DFT results

Formula; Space group; Case; Functional; Result; measured
C12H16Cl2CuN4O2; P-1; -; HSE06+D3(BJ); largest atomic spin magnetic moment 0.684 μB; -
Fe2P2O7 (iron(II) pyrophosphate); C2/m; -; PBEsol+SOC; "largest atomic spin magnetic moment 3.608 μB; largest absolute orbital contribution to an atom's magnetic moment 0.037 μB"; -
NiReBa2O6; Fm-3m; -; LDA; largest atomic spin magnetic moment 1.300 μB; NiReBa2O6 (six-layer hexagonal, P3m1): ordered moment 1.6 μB (for Ni, along c, neutron powder diffraction)
BiGd2O2; I4/mmm; (1 0 0) surface plane, 3.9 Å film; HSE; largest atomic spin magnetic moment 6.904 μB; -